Compound, Symmetry, Case, Functional, Result
Ca2SiF8, C2/m, evaluated at temperature T = 300 K, r2SCAN meta-GGA, v_median of heat-carrying phonons 3.1 km s⁻¹; median lifetime of heat-carrying phonons 2.3 ps
orpiment (As2S3), P21/c, at 300 K, r²SCAN+rVV10, median speed of the phonons responsible for heat conduction along the easiest heat-flow direction 1.9 km s⁻¹; median τ of heat-carrying phonons along the κ_max direction 11 ps
CsNiPdF5, Imma, evaluated at temperature T = 300 K, r²SCAN+U, "κ-weighted median phonon group velocity for transport along the least conductive direction 1.1 km s⁻¹; median phonon lifetime (heat-carrying modes, minimum-κ direction) 0.90 ps"
CaRu2O6, P-31m, evaluated at temperature T = 300 K, r2SCAN meta-GGA, "κ-weighted median phonon group velocity for transport along the least conductive direction 1.6 km s⁻¹; median phonon lifetime (heat-carrying modes, minimum-κ direction) 13 ps"
KFeSe2, C2/c, evaluated at temperature T = 300 K, r²SCAN+rVV10, median speed of the phonons responsible for heat conduction along the easiest heat-flow direction 1.4 km s⁻¹; median τ of heat-carrying phonons along the κ_max direction 3.3 ps
BaRhIrO6, P312, evaluated at temperature T = 300 K, r2SCAN meta-GGA, "κ-weighted median phonon group velocity for transport along the least conductive direction 1.4 km s⁻¹; median phonon lifetime (heat-carrying modes, minimum-κ direction) 12 ps"
SrB5O7F3, Cmc2_1, evaluated at temperature T = 600 K, r2SCAN meta-GGA, κ-weighted median phonon group velocity for transport along the least conductive direction 1.9 km s⁻¹
InGeTe3, P-31m, evaluated at temperature T = 300 K, r²SCAN+rVV10, "κ-weighted median phonon group velocity for transport along the least conductive direction 1.1 km s⁻¹; median phonon lifetime (heat-carrying modes, minimum-κ direction) 48 ps"